Simulation summary

At the MS-PBEl level, rhombohedral SnSb₃ (tin antimonide) in R3̄m shows a unit cell volume (hexagonal axes) of 696.7 Å³ and a number of atoms in the cell of 24. At the PBE+D3(BJ) level, trigonal ordered CdSe₀.₅Te₀.₅ in P3m1 shows a unit cell volume (4 atoms) of 127.4 Å³. At the PBE+D3(BJ) level, trigonal ZrSSe in P3m1 shows a unit cell volume of 68.84 Å³ and a number of formula units Z of 1. At the PET-MAD-S 1.6 (machine-learned potential) level, rhombohedral ZrTiN₂ (zirconium titanium nitride) in R3̄m shows a unit cell volume (hexagonal axes) of 260.1 Å³ and a number of formula units Z of 6. At the r2SCAN level, monoclinic AuCdGaTe₃ (gold cadmium gallium telluride) in Cm shows a unit cell volume of 382.1 Å³, a number of atoms in the cell of 12 and a volume per atom of 31.84 Å³. According to r2SCAN, Ga2Ge2O7 in Fd-3m has a unit cell volume (Z = 8) of 841.1 Å³. At the r2SCAN+rVV10 level, orthorhombic BiAlS₃ (bismuth aluminum sulfide) in Ama2 shows a unit cell volume of 513.4 Å³, a number of atoms in the cell of 20 and a volume per atom of 25.67 Å³. At the PET-OMat-S (machine-learned potential) level, orthorhombic CdHgS₂ (cadmium mercury sulfide) in Pmc2₁ shows a unit cell volume of 212.7 Å³ and a number of formula units Z of 2. At the MACE-MPA-0 (machine-learned potential) level, rhombohedral SrHfNi₂Sb₂ (strontium hafnium nickel antimonide) in R3m shows a unit cell volume (hexagonal axes) of 407.7 Å³ and a number of atoms in the cell of 18. According to PBE+D3, monoclinic Al₂SiO₅ in C2/c has a unit cell volume (Z = 4) of 274.7 Å³. At the rigid-ion Morse (force field) level, monoclinic BaSrTi₂O₆ (barium strontium titanium oxide) in Pm (remark: doubtful) shows a unit cell volume (10 atoms) of 124.5 Å³. According to r2SCAN, tetragonal MgHgS₂ (magnesium mercury sulfide) in I4₁/amd has a unit cell volume of 315.5 Å³ and a number of formula units Z of 4.